PtMgCa (space group Pnma) | r2SCAN | Ca RMS displacement per axis at 0 K 0.053 Å | Mg RMS displacement per axis at 0 K 0.058 Å | Pt RMS displacement per axis at 0 K 0.035 Å
OsY$_{4}$Br$_{4}$ (space group C2/c) | r²SCAN+rVV10 | Y RMS displacement per axis at 0 K 0.039 Å | Os RMS displacement per axis at 0 K 0.029 Å | Br RMS displacement per axis at 0 K 0.048 Å
Cs₃TaSe₄ (space group #62) | r²SCAN+rVV10 | Cs RMS displacement per axis at 0 K 0.052 Å | Ta RMS displacement per axis at 0 K 0.037 Å | Se RMS displacement per axis at 0 K 0.054 Å
BaZnSe$_{2}$O$_{8}$ (space group R-3) | r2SCAN | Ba RMS displacement per axis at 0 K 0.041 Å | Zn RMS displacement per axis at 0 K 0.044 Å | Se RMS displacement per axis at 0 K 0.037 Å | O RMS displacement per axis at 0 K 0.063 Å
TlPt$_{5}$Si (space group P4/mmm) | r2SCAN | Pt RMS displacement per axis at 0 K 0.032 Å | Tl RMS displacement per axis at 0 K 0.032 Å | Si RMS displacement per axis at 0 K 0.046 Å
gillespite-type CrSrSi$_{4}$O$_{10}$ | r²SCAN+U | Sr RMS displacement per axis at 0 K 0.042 Å | Cr RMS displacement per axis at 0 K 0.043 Å | Si RMS displacement per axis at 0 K 0.042 Å | O RMS displacement per axis at 0 K 0.064 Å
SnIrMnTi (space group F-43m) | r2SCAN | Ti RMS displacement per axis at 0 K 0.043 Å | Mn RMS displacement per axis at 0 K 0.047 Å | Ir RMS displacement per axis at 0 K 0.034 Å | Sn RMS displacement per axis at 0 K 0.036 Å
K$_{2}$S$_{3}$ (space group Cmc2$_{1}$) | r²SCAN+rVV10 | K RMS displacement per axis at 0 K 0.065 Å | S RMS displacement per axis at 0 K 0.062 Å
In$_{2}$Cs$_{3}$Br$_{9}$ (space group P6$_{3}$/mmc) | r²SCAN+rVV10 | Cs RMS displacement per axis at 0 K 0.054 Å | In RMS displacement per axis at 0 K 0.044 Å | Br RMS displacement per axis at 0 K 0.055 Å
Co$_{2}$AsO$_{4}$Cl (space group P2$_{1}$/m) | r²SCAN+U | Co RMS displacement per axis at 0 K 0.043 Å | As RMS displacement per axis at 0 K 0.035 Å | O RMS displacement per axis at 0 K 0.060 Å | Cl RMS displacement per axis at 0 K 0.053 Å
Ba2Sr2Y2Cu6O13 (space group Fmm2) | r2SCAN | Ba RMS displacement per axis at 0 K 0.037 Å | Sr RMS displacement per axis at 0 K 0.044 Å | Y RMS displacement per axis at 0 K 0.036 Å | Cu RMS displacement per axis at 0 K 0.040 Å | O RMS displacement per axis at 0 K 0.062 Å
BaYGe4N7 (space group P63mc) | r2SCAN | Ba RMS displacement per axis at 0 K 0.038 Å | Y RMS displacement per axis at 0 K 0.034 Å | Ge RMS displacement per axis at 0 K 0.034 Å | N RMS displacement per axis at 0 K 0.056 Å
K4(CO3)2·3H2O (space group C2/c) | r²SCAN+rVV10 | K RMS displacement per axis at 0 K 0.061 Å | H RMS displacement per axis at 0 K 0.134 Å | C RMS displacement per axis at 0 K 0.057 Å | O RMS displacement per axis at 0 K 0.076 Å
beta-GeSe$_{2}$ (space group P2$_{1}$/c) | r²SCAN+rVV10 | Ge RMS displacement per axis at 0 K 0.045 Å | Se RMS displacement per axis at 0 K 0.052 Å
In$_{3}$Co (space group P4$_{2}$/mnm) | r2SCAN | Co RMS displacement per axis at 0 K 0.042 Å | In RMS displacement per axis at 0 K 0.042 Å
RuS$_{2}$ (space group Pnnm) | r2SCAN | Ru RMS displacement per axis at 0 K 0.029 Å | S RMS displacement per axis at 0 K 0.041 Å
SnZn$_{2}$GeN$_{4}$ (space group I-4) | r2SCAN | Zn RMS displacement per axis at 0 K 0.040 Å | Sn RMS displacement per axis at 0 K 0.031 Å | Ge RMS displacement per axis at 0 K 0.033 Å | N RMS displacement per axis at 0 K 0.050 Å
AgMg2InS4 (space group I-42m) | r2SCAN | Ag RMS displacement per axis at 0 K 0.054 Å | Mg RMS displacement per axis at 0 K 0.061 Å | In RMS displacement per axis at 0 K 0.042 Å | S RMS displacement per axis at 0 K 0.054 Å
TeO$_{3}$ (space group Pnma) | r2SCAN | Te RMS displacement per axis at 0 K 0.026 Å | O RMS displacement per axis at 0 K 0.054 Å
alpha-Co$_{2}$P$_{2}$O$_{7}$ (space group P2$_{1}$/c) | r²SCAN+U | Co RMS displacement per axis at 0 K 0.042 Å | P RMS displacement per axis at 0 K 0.039 Å | O RMS displacement per axis at 0 K 0.057 Å
ReO$_{2}$Cl$_{3}$ (space group Pnnm) | r²SCAN+rVV10 | Re RMS displacement per axis at 0 K 0.038 Å | O RMS displacement per axis at 0 K 0.070 Å | Cl RMS displacement per axis at 0 K 0.061 Å
Ba3AlS4Br (space group Pnma) | r²SCAN+rVV10 | Ba RMS displacement per axis at 0 K 0.041 Å | Al RMS displacement per axis at 0 K 0.050 Å | S RMS displacement per axis at 0 K 0.058 Å | Br RMS displacement per axis at 0 K 0.050 Å
CoVO4 (space group Cmcm) | r²SCAN+U | Co RMS displacement per axis at 0 K 0.034 Å | V RMS displacement per axis at 0 K 0.035 Å | O RMS displacement per axis at 0 K 0.053 Å
CuGd$_{2}$RbS$_{4}$ (space group Cmcm) | r2SCAN | Rb RMS displacement per axis at 0 K 0.050 Å | Gd RMS displacement per axis at 0 K 0.035 Å | Cu RMS displacement per axis at 0 K 0.051 Å | S RMS displacement per axis at 0 K 0.052 Å